compound  space group  method  remark  magnetic moment [μB/formula unit]
LaTi4Pd2 intermetallic  P4/nmm  r2SCAN  the magnetic order is undecided  1.48